## Ti3C2N [P-3m1]
HSE12s results
calculated band-gap energy: 0.0 eV

## Ca₂Al₂Se₅ [No. 164]
HSE06+D3 results
calculated band-gap energy: 1.8 eV

## BaSrMnO₄ [No. 107]
hybrid DFT (HSE06) results
calculated band-gap energy: 2.0 eV

## Y₂NiPdC [No. 123]
DFT (r2SCAN) results
calculated band-gap energy: 0.0 eV

## wurtzstannite Cu₂HgGeS₄, +1.5% (010) biaxial strain
hybrid DFT (HSE06) results
calculated band-gap energy: 1.2 eV
expt.: unstrained Cu2HgGeS4 (high-temperature orthorhombic, Pmn21): band gap 1.6 eV

## TiSbS₂ [No. 15]
hybrid DFT (HSE06) results
calculated band-gap energy: 0.0 eV

## SrPb2SnBr8 [P2/m]
r²SCAN+rVV10 results
calculated band-gap energy: 2.6 eV

## BaTiS₃ (barium titanium trisulfide) [No. 99]
HSEsol results
calculated band-gap energy: 0.3 eV
expt.: BaTiS3 (hexagonal, P63cm): band gap 0.3 eV (approximate value)